Simulation summary

Task: estimate the PET-OMat-S (machine-learned potential) result for ZrTaTi₂V₂Ru₂ (P-4m2).
Answer: cell volume 128.2 Å³ and number of formula units Z 1

Task: estimate the PBEsol result for CaRhZn₅ (P4/mmm).
Answer: cell volume 123.8 Å³, number of formula units Z 1 and volume per atom 17.69 Å³

Q: What does PET-OMat-S (machine-learned potential) give for ZrRhPdPt (Pmmm)?
A: The cell volume (4 atoms) is 64.33 Å³ and the volume per atom is 16.08 Å³.

Q: What does r2SCAN give for Ni₃MnO₇ (P-1)?
A: The cell volume (Z = 2) is 197.8 Å³ and the volume per atom is 8.990 Å³.

Task: estimate the r²SCAN+rVV10 result for rock salt NaF (Fm-3m).
Answer: cell volume 95.44 Å³ and number of atoms in the cell 8

Q: What does r²SCAN+SOC give for Ta₃W₅ (I-4m2)?
A: The cell volume is 264.5 Å³, the number of atoms in the cell is 16 and the volume per atom is 16.53 Å³.

Task: estimate the r2SCAN result for CaPd₂O₄ (I4₁/a).
Answer: cell volume (Z = 4) 339.9 Å³ and volume per atom 12.14 Å³

Q: What does PET-OMat-S (machine-learned potential) give for TlSbPBr (R3m)?
A: The cell volume (hexagonal axes, Z = 3) is 358.8 Å³.

Q: What does r²SCAN+U give for Li₃WO₄ (P-1)?
A: The cell volume is 144.0 Å³ and the number of formula units Z is 2.

Q: What does LDA give for Au (Fm-3m)?
A: The cell volume (4 atoms) is 67.47 Å³.

Task: estimate the PBEsol result for KZn₂BO₃Cl₂ (R32).
Answer: cell volume (hexagonal axes, Z = 3) 552.6 Å³

Task: estimate the r2SCAN result for La₂O₂(CO₃) (Ama2).
Answer: cell volume (Z = 4) 461.1 Å³ and volume per atom 14.41 Å³

Task: estimate the r²SCAN+rVV10 result for ScSbO3 (R-3).
Answer: cell volume (hexagonal axes, 30 atoms) 481.5 Å³ and volume per atom 16.05 Å³

Task: estimate the PBEsol result for hcp Cu.
Answer: cell volume 22.73 Å³ and number of atoms in the cell 2

Task: estimate the SevenNet-l3i5 (machine-learned potential) result for ScCr₆Ge₆ (P6/mmm).
Answer: cell volume (Z = 1) 184.0 Å³

Task: estimate the r²SCAN+rVV10 result for BiSiSe3 (R-3).
Answer: cell volume (hexagonal axes) 822.0 Å³ and number of atoms in the cell 30

Q: What does r²SCAN+rVV10 give for CsRuS₂ (C2/m)?
A: The cell volume (Z = 4) is 437.1 Å³ and the volume per atom is 27.32 Å³.

Q: What does LDA give for V₃RhH (P4₂/mmc)?
A: The cell volume is 107.2 Å³ and the number of atoms in the cell is 10.

Task: estimate the r2SCAN result for PbCaTi₂O₆ (P4/mmm).
Answer: cell volume (Z = 1) 118.5 Å³

Task: estimate the r2SCAN result for La₃Ru₄Cu₂Ga₉ (Cmmm).
Answer: cell volume 638.6 Å³ and number of atoms in the cell 36

Q: What does PBEsol give for Hf₂VCN₂ (Imm2) (remark: not the ground state; doubtful)?
A: The cell volume (12 atoms) is 129.5 Å³.

Q: What does r2SCAN give for KIF₂ (P6₃/mmc)?
A: The cell volume (Z = 2) is 206.4 Å³.

Q: What does r²SCAN+U give for BaFeSiO4 (P21)?
A: The cell volume is 212.9 Å³, the number of atoms in the cell is 14 and the volume per atom is 15.21 Å³.

Task: estimate the PET-OMAD-S (machine-learned potential) result for Ti₃NbC₂N₂ (P4mm).
Answer: cell volume (8 atoms) 79.38 Å³ and volume per atom 9.922 Å³

Task: estimate the PBE result for FeCo2H2 (P63/mmc).
Answer: cell volume 73.60 Å³ and number of formula units Z 2

Q: What does MACE-MPA-0 (machine-learned potential) give for In2AlAs3 (P3m1)?
A: The cell volume (Z = 1) is 164.4 Å³ and the volume per atom is 27.40 Å³.

Q: What does PBEsol give for NiGe₂ (Fm-3m)?
A: The cell volume is 182.0 Å³ and the number of formula units Z is 4.

Q: What does r²SCAN+rVV10 give for RuZr₃Ni₂Si₃ (P3m1)?
A: The cell volume is 152.6 Å³ and the number of atoms in the cell is 9.

Task: estimate the PBE result for Li₂TaNbO₆ (R3).
Answer: cell volume (hexagonal axes, 30 atoms) 325.7 Å³

Q: What does SevenNet-l3i5+D3(BJ) (machine-learned potential) give for SrCdAsCl (Pmm2) (remark: doubtful)?
A: The cell volume (Z = 1) is 101.7 Å³ and the volume per atom is 25.42 Å³.

Q: What does optB88-vdW give for Si₂S₃Se (P1)?
A: The cell volume is 148.8 Å³ and the number of formula units Z is 1.

Task: estimate the r²SCAN+rVV10 result for Rb₂Hg₃Br₈ (Cm).
Answer: cell volume 912.3 Å³ and number of atoms in the cell 26